- intermetallic MgIn2 in #63: r2SCAN principal component of the electric field gradient at the magnesium site -0.55 ×10²¹ V/m², electric field gradient asymmetry η at the magnesium nucleus 0.15, unsigned quadrupole coupling constant (QCC) of Mg 2.64 MHz, highest NQR transition frequency for Mg 0.789 MHz, principal component of the electric field gradient at the indium site -3.78 ×10²¹ V/m², electric field gradient asymmetry η at the indium nucleus 0.25
- Ba2CuF6 in C2/m: r2SCAN spacing between the uppermost valence band and the next one of like spin 0.68 eV
- barium iron vanadium oxide Ba2FeV2O9 in #11: HSE06 maximum absolute local magnetic moment on Fe (atomic-sphere integration) 3.34 μB, maximum absolute local magnetic moment on O (atomic-sphere integration) 0.17 μB
- YMgB5O10 in #14: r2SCAN first-neighbor distance r(B–O) 1.34 Å, first-neighbor distance r(Mg–O) 2.05 Å, first-neighbor distance r(Y–O) 2.26 Å